DFT results

Ag₃Pd₅ (Imm2)
functional: r2SCAN+D3(BJ)-ATM
remark: doubtful: it includes the strain energy of another functional's geometry
ΔE_mix vs. P63/mmc Ag and P63/mmc Pd: -57.81 meV/atom